With PBEsol, we obtain for the thorium zirconium niobium antimonide Th2ZrNbSb2 (Immm, no. 71) a unit cell volume (12 atoms) of 303.6 Å³. Calculations on ScWO4 (P-1) with HSE06+D3 yield a unit cell volume (12 atoms) of 134.4 Å³. Calculations on LuSbN2F2 (P-4m2, no. 115) with PET-MAD-S 1.6 (machine-learned potential) yield a unit cell volume (6 atoms) of 76.34 Å³. With PBEsol, we obtain for Ga3P2Sb (P-4m2, no. 115) a cell volume of 272.1 Å³ and a number of formula units Z of 2. With HSEsol, we obtain for InAl4N2As3 (R3m, no. 160) a unit cell volume (hexagonal axes) of 543.8 Å³ and a number of atoms in the cell of 30. With r2SCAN, we obtain for LuB3O6 (Cc, no. 9) a unit cell volume of 430.8 Å³ and a number of atoms in the cell of 40. With PET-OMat-S (machine-learned potential), we obtain for LaScZn8Ga4 (C2/m) a conventional cell volume of 495.5 Å³ and a number of atoms in the cell of 28. Calculations on intermetallic Nb6AlGa (Pm-3, no. 200) with PBEsol yield a volume of the conventional unit cell of 135.0 Å³ and a number of formula units Z of 1. Calculations on the strontium mercury germanide SrHg2Ge2 (I4/mmm, no. 139) with r2SCAN yield a unit cell volume (Z = 2) of 246.0 Å³ and a volume per atom of 24.60 Å³. Calculations on alpha-cristobalite SiO2 with rigid-ion Morse (force field) yield a unit cell volume (12 atoms) of 159.4 Å³. With r2SCAN+rVV10, we obtain for HfWN (P4/nmm) a unit cell volume of 78.75 Å³ and a number of formula units Z of 2. Calculations on ZrMo2SiC4 (P3m1, no. 156) with r2SCAN yield a unit cell volume of 103.4 Å³ and a number of formula units Z of 1. Calculations on the sodium scandium selenide NaScSe2 (R-3m, no. 166) with r2SCAN yield a cell volume V (hexagonal axes) of 275.8 Å³ and a number of formula units Z of 3. With r2SCAN+D3(BJ), we obtain for ZrPt2Se3Te3 (P3m1, no. 156) a unit-cell volume of 219.3 Å³, a number of formula units Z of 1 and a volume per atom of 24.37 Å³. Calculations on Ag2HgGeO4 (Ama2) with r2SCAN yield a unit cell volume (32 atoms) of 490.4 Å³. Calculations on Li2HgSnS2Te2 (Fmm2, no. 42) with r2SCAN yield a volume of the conventional unit cell of 881.0 Å³ and a number of formula units Z of 4.